Computed values

Crystal; Space group; measured; Method; Remark; ΔE_f [eV atom⁻¹]
rhombohedral Ti2VNi3; R-3m, no. 166; -; RPA@r2SCAN; -; -0.26
trigonal Ba2HgCdPb2; P3m1, no. 156; -; DFT (r2SCAN); -; -0.63
orthorhombic Ag2HgSiO4; Fmm2, no. 42; -; DFT (r2SCAN); -; -1.22
pseudobrookite ferric titanate; -; formation enthalpy = -1753.5 kJ/mol, or -2.2717 eV/atom (pseudobrookite, 298 K); DFT (r2SCAN); -; -2.28
Mg2In5Bi; Pbam; -; DFT (r2SCAN); -; -0.04
FeGe; Pnma; -; DFT (r2SCAN); -; 0.06
monoclinic Au4Sb2Te3; C2/m, no. 12; -; r2SCAN+rVV10; -; -0.02
monoclinic Ni4Ir3Zn; C2/m, no. 12; -; DFT (r2SCAN); -; -0.03
tetragonal Ca4Se3S; P4/mmm, no. 123; -; r2SCAN+rVV10; -; -2.37
monoclinic TlCeAlS4; P21/m, no. 11; -; r2SCAN+rVV10; -; -1.40
tetragonal Hf5C4N; I4/m, no. 87; -; PET-OMat-S (machine-learned potential); -; -1.22
orthorhombic Mn5Fe; Cmmm, no. 65; -; OFR2; doubtful; 0.00